{"compound": "V₂MoSiO₆", "space_group": "P1, No. 1", "method": "r2SCAN+U", "mean Bader charge (V) [e]": 1.75, "mean Bader charge (Mo) [e]": 1.87, "mean Bader charge (Si) [e]": 3.31, "mean Bader charge (O) [e]": -1.45}
{"compound": "Y₄SnAsTe₂", "space_group": "P2/m, No. 10", "method": "r2SCAN+rVV10", "mean Bader charge (Y) [e]": 1.72, "mean Bader charge (Sn) [e]": -2.00, "mean Bader charge (As) [e]": -1.96, "mean Bader charge (Te) [e]": -1.45}
{"compound": "Cs₄NaU₃O₁₂", "space_group": "Im-3m, No. 229", "method": "r2SCAN meta-GGA", "mean Bader charge (Cs) [e]": 0.86, "mean Bader charge (Na) [e]": 0.91, "mean Bader charge (U) [e]": 2.97, "mean Bader charge (O) [e]": -1.10}
{"compound": "PrOs2", "space_group": "P63/mmc", "method": "r2SCAN meta-GGA", "mean Bader charge (Pr) [e]": 1.47, "mean Bader charge (Os) [e]": -0.74}
{"compound": "KPu₂F₆", "space_group": "I4/mmm, No. 139", "method": "r2SCAN+U", "mean Bader charge (K) [e]": 0.90, "mean Bader charge (Pu) [e]": 2.03, "mean Bader charge (F) [e]": -0.83}
{"compound": "Zn₂TiO₄ (dizinc titanate)", "space_group": "P4₃22, No. 95", "method": "r2SCAN meta-GGA", "mean Bader charge (Zn) [e]": 1.36, "mean Bader charge (Ti) [e]": 2.34, "mean Bader charge (O) [e]": -1.27}
{"compound": "RaAl2Se4", "space_group": "I422", "method": "r2SCAN+rVV10", "mean Bader charge (Ra) [e]": 1.56, "mean Bader charge (Al) [e]": 2.23, "mean Bader charge (Se) [e]": -1.51}
{"compound": "HfNi₆Al", "space_group": "P4/mmm, No. 123", "method": "r2SCAN meta-GGA", "mean Bader charge (Hf) [e]": 1.60, "mean Bader charge (Ni) [e]": -0.60, "mean Bader charge (Al) [e]": 1.99}
{"compound": "Ti₄CuZn₅", "space_group": "P4/mmm, No. 123", "method": "r2SCAN meta-GGA", "mean Bader charge (Ti) [e]": 1.00, "mean Bader charge (Cu) [e]": -0.20, "mean Bader charge (Zn) [e]": -0.76}
{"compound": "Ba₄GaGe₃", "space_group": "Pmm2, No. 25", "method": "r2SCAN meta-GGA", "mean Bader charge (Ba) [e]": 1.14, "mean Bader charge (Ga) [e]": -0.87, "mean Bader charge (Ge) [e]": -1.23}
{"compound": "LaAlSi", "space_group": "I-4m2", "method": "r2SCAN meta-GGA", "mean Bader charge (La) [e]": 1.34, "mean Bader charge (Si) [e]": -1.73}
{"compound": "Mo8O23", "space_group": "P2/c", "method": "r2SCAN+U", "mean Bader charge (Mo) [e]": 2.85, "mean Bader charge (O) [e]": -0.99}
{"compound": "La₃IrGa", "space_group": "P-1, No. 2", "method": "r2SCAN meta-GGA", "mean Bader charge (La) [e]": 1.12, "mean Bader charge (Ir) [e]": -1.90, "mean Bader charge (Ga) [e]": -1.45}
{"compound": "Ca₄Pt₂Zn₃", "space_group": "C2/m, No. 12", "method": "r2SCAN meta-GGA", "mean Bader charge (Ca) [e]": 1.28, "mean Bader charge (Pt) [e]": -1.80, "mean Bader charge (Zn) [e]": -0.51}
{"compound": "PdCu₅Zn₆", "space_group": "Cmmm, No. 65", "method": "r2SCAN meta-GGA", "mean Bader charge (Pd) [e]": -0.62, "mean Bader charge (Cu) [e]": -0.14, "mean Bader charge (Zn) [e]": 0.22}
{"compound": "CeS₃", "space_group": "Cmcm, No. 63", "method": "r2SCAN+rVV10", "mean Bader charge (Ce) [e]": 1.92, "mean Bader charge (S) [e]": -0.64}